First-principles data

Task: estimate the DFT (PBEsol) result for Ti2AgNiAl2 (P-6m2).
Answer: conventional cell volume 89.14 Å³, number of atoms in the cell 6 and volume per atom 14.86 Å³

Task: estimate the SOGGA result for In2Ga2AsP3 (R3m).
Answer: cell volume V (hexagonal axes) 558.5 Å³ and number of formula units Z 3

Q: What does DFT (PBE) give for face-centered cubic Au?
A: The cell volume V (4 atoms) is 72.78 Å³.

Task: estimate the DFT (PBEsol) result for rock-salt YS.
Answer: unit cell volume (Z = 4) 162.6 Å³ and volume per atom 20.32 Å³

Task: estimate the DFT (PBEsol) result for HgSO4 (Pmn21).
Answer: cell volume (Z = 2) 154.1 Å³

Task: estimate the MS1 result for BaZnBO3F (P-6).
Answer: volume of the conventional unit cell (Z = 1) 97.11 Å³

Task: estimate the r2SCAN+rVV10 result for Sr2YUS6 (P2_1/c).
Answer: unit cell volume (20 atoms) 511.6 Å³ and volume per atom 25.58 Å³

Q: What does r2SCAN meta-GGA give for BaMgPt2Al (I-4m2)?
A: The unit cell volume is 217.5 Å³ and the number of atoms in the cell is 10.

Task: estimate the r2SCAN+U result for Sr2FePdO6 (C2/m).
Answer: cell volume (20 atoms) 241.0 Å³

Q: What does r2SCAN+rVV10 give for Pb2TeSe (R-3m)?
A: The cell volume (hexagonal axes) is 377.4 Å³, the number of formula units Z is 3 and the volume per atom is 31.45 Å³.

Q: What does r2SCAN meta-GGA give for LaLuSe3 (Cmcm)?
A: The unit cell volume (20 atoms) is 535.4 Å³.

Task: estimate the PET-OMat-S (machine-learned potential) result for HfV2C3 (Immm).
Answer: unit cell volume (12 atoms) 122.4 Å³ and volume per atom 10.20 Å³

Task: estimate the DFT (PBEsol) result for Ti2Os (Cmcm).
Answer: unit cell volume (Z = 4) 179.4 Å³ and volume per atom 14.95 Å³

Q: What does PET-OMAD-S (machine-learned potential) give for In3GaN4 (P-4m2)?
A: The cell volume is 115.3 Å³, the number of formula units Z is 1 and the volume per atom is 14.41 Å³.

Task: estimate the MACE-MPA-0 (machine-learned potential) result for Ag2O3 (Fdd2).
Answer: unit-cell volume (40 atoms) 536.6 Å³

Q: What does r2SCAN+SOC give for UCoGa5 (P4/mmm)?
A: The volume of the conventional unit cell (Z = 1) is 117.2 Å³.

Q: What does DFT (PBEsol) give for Sc3BN4 (Pm)?
A: The unit cell volume is 191.0 Å³ and the number of atoms in the cell is 16.

Task: estimate the r2SCAN meta-GGA result for BeCu2I4 (I-42m).
Answer: unit-cell volume 415.9 Å³, number of atoms in the cell 14 and volume per atom 29.71 Å³

Q: What does PET-OMat-S (machine-learned potential) give for TaNbCo6 (P-6m2)?
A: The conventional cell volume is 96.30 Å³ and the number of formula units Z is 1.

Task: estimate the HSEsol result for Cs2SrMnI4Br2 (I4/mmm).
Answer: unit cell volume (Z = 2) 820.0 Å³

Q: What does vdW-DF3-opt1 give for Hf4WS4Se6 (P3m1)?
A: The unit-cell volume is 334.9 Å³ and the number of atoms in the cell is 15.

Task: estimate the DFT (PBE) result for α-NaOH (Cmcm).
Answer: unit cell volume (12 atoms) 136.5 Å³ and volume per atom 11.37 Å³

Task: estimate the revPBE+D3 result for Sr2Si5N8 (Pmn2_1).
Answer: volume of the unit cell 361.5 Å³, number of formula units Z 2 and volume per atom 12.05 Å³

Task: estimate the r2SCAN+U result for Sr2WO5 (P2_12_12_1).
Answer: conventional cell volume 441.9 Å³ and number of atoms in the cell 32